Simulation summary

Crystal	Space group	System	Method	Remark	Result
amorphous Hf56Al20Zr17Nb7 oxide	-	-	r2SCAN+rVV10	a learned potential made the glass	harmonic vibrational heat capacity per unit mass at 500 K 0.407 J/g·K; harmonic vibrational heat capacity per unit mass at 600 K 0.422 J/g·K
Pd6GaSb2	P-62m, no. 189	-	r²SCAN	-	PDOS(E_F) of palladium 4d orbitals per eV per atom of Pd 0.11; PDOS(E_F) of gallium 4s orbitals per eV per atom of Ga 0.020; PDOS(E_F) of gallium 4p orbitals per eV per atom of Ga 0.11; PDOS(E_F) of antimony 5s orbitals per eV per atom of Sb 0.061; PDOS(E_F) of antimony 5p orbitals per eV per atom of Sb 0.24
Ba3Pd4Bi2Sb2	P-3m1, no. 164	-	r2SCAN+rVV10	-	average interband contribution to Im(ε) in the 800–2500 nm range 17
Lu2UO6	P321	temperature: 900, carriers: electrons, doping: 19	r²SCAN	-	AMSET input longitudinal modulus 206 GPa
Zr2S2SeTe	P3m1, no. 156	-	rVV10	-	density of states within about 0.2 eV of the Fermi energy 0.280 states/eV per atom; Voigt–Reuss–Hill shear modulus 20.29 GPa; E_VRH 50.70 GPa; elastic tensor component C11 95.20 GPa; elastic tensor component C12 19.96 GPa; elastic tensor component C13 13.08 GPa
W-doped TiC(111)/4H-SiC(000-1) interface (W on Ti site)	-	3.05 x 10^14 cm^-2	r²SCAN	the cell has a built-in field; an idealized interface; this method failed its lab check on Si and Ge	electron Schottky barrier height 0.54 eV; p-type Schottky barrier height 2.06 eV
Mo3Te2Se4	C2/c, no. 15	temperature: 900, bands: hse06, carriers: electrons, doping: 19	phonons at Γ and the response to a field (r2SCAN+rVV10)	-	ε_static as supplied to AMSET 14.3; effective polar-mode energy E_po 30 meV
β-Zn3(PO4)2	-	-	r²SCAN	-	m_e* (DOS) 0.43 mₑ; effective density of states at the conduction band edge at room temperature 7e+18 cm^-3; energy separation between the two lowest conduction bands 2.09 eV; m_h* 6.6 mₑ; valence band DOS mass 8.9 mₑ; N_v at room temperature 6.6e+20 cm^-3
Sc3InO	P63/mmc, no. 194	-	r²SCAN	-	bulk modulus K 101 GPa
BaRhTeO6	P312, no. 149	-	optPBE-vdW	-	E_form -1.64 eV/atom
CaMgZnF6	P-31c, no. 163	conduction electrons	HSE06 with spin–orbit coupling	-	(S²σ/τ)_max at room temperature 3.0 ×10¹⁰ W/(m K² s); (S²σ/τ)_max at T = 900 K 17 ×10¹⁰ W/(m K² s)
EuZr6WO16	P1, no. 1	-	r²SCAN	the magnetic order is undecided	largest atom-resolved magnetic moment 6.30 Bohr magnetons; magnetization 0.28 T; ferromagnetic stabilization energy relative to the lowest competing magnetic order 0.0 meV per magnetic atom
SrCu2In2	C2/m, no. 12	-	r²SCAN	-	elastic stiffness constant C44 37.3 GPa; elastic stiffness constant C55 24.6 GPa; elastic stiffness constant C66 16.4 GPa; elastic stiffness constant C15 -5.6 GPa; elastic stiffness constant C25 3.8 GPa; elastic stiffness constant C35 -14.6 GPa
non-crystalline 67SnO2-26ZnO-7WO3 (mol%)	-	-	r2SCAN+rVV10	a learned potential made the glass	harmonic vibrational heat capacity per unit mass at 500 K 0.452 J/g·K; harmonic vibrational heat capacity per unit mass at 600 K 0.467 J/g·K
Y3ScMg6	P21/m, no. 11	-	r²SCAN	-	bulk modulus 43.7 GPa
NaCl-type PrBi	-	-	r2SCAN+rVV10	-	bulk modulus K 56 GPa
WMo2Te2Se2S2	P3m1, no. 156	-	r2SCAN+rVV10	-	ΔE_hull 70 meV per atom; cohesive energy per atom 4.70 eV/atom; ρ 7.19 g cm⁻³; energy of formation including the spin-orbit interaction -0.577 eV/atom
CoO	R-3m, no. 166	at a temperature of 300 K	r2SCAN+U	-	cubic anharmonicity of the forces at classical thermal amplitudes as a percentage of the harmonic term 18; four-phonon scattering as a percentage of all scattering of heat-carrying phonons 9; percentage of κ_lat carried by phonon coherences 1
LuBiO4	C2/c	-	r²SCAN	-	ratio of bulk to shear moduli (K/G) 2.57; compressional wave velocity 4.82 km s⁻¹; transverse speed of sound 2.44 km s⁻¹; Debye velocity 2.74 km s⁻¹; characteristic Debye temperature Θ 349 K; minimal lattice thermal conductivity (k_min) 0.99 W m⁻¹ K⁻¹
Zr4Mo	C2/m	-	vdW-DF-C09	-	density of states within about 0.2 eV of the Fermi energy 1.146 states/eV per atom
K4Er3TmTe8	R-3m, no. 166	-	r2SCAN+rVV10 shifted to the HSE06 gap	-	n(E ⊥ c) at 589 nm 2.87; real part of the refractive index for E ∥ c at 589 nm 2.57
Zn3InAlSe6	R3, no. 146	conduction electrons	r2SCAN with spin–orbit coupling	-	maximum PF/τ at 900 K with a Seebeck coefficient of at least 100 μV/K in magnitude 8.0 ×10¹⁰ W/(m K² s)
GaGeF7	P21/c, no. 14	spin polarisation off	r2SCAN+U+rVV10	-	computed bandgap 4.82 eV
CoH	P63/mmc	-	r²SCAN	-	G 115 GPa; modulus of elasticity 294 GPa